Calculated properties

According to SCAN, NbB4 (space group P63/mmc) has a unit-cell volume of 87.33 Å³, a number of atoms in the cell of 10 and a volume per atom of 8.733 Å³.
At the DFT-PBE level, NiFe2Co (space group P-6m2) shows a volume of the conventional unit cell (Z = 1) of 45.55 Å³ and a volume per atom of 11.39 Å³.
According to r²SCANh, Bi3Ge5PoO15(BO3) (space group P1) has a unit cell volume (28 atoms) of 409.4 Å³.
At the DFT (r2SCAN) level, Co5Be4Al (space group P4/mmm) shows a cell volume V (10 atoms) of 91.50 Å³.